First-principles data

At the r²SCAN level, Ti4NbCo5 in P4/mmm, No. 123 (at 4.5 GPa) shows a (V − V0)/V0 of -2.529 %.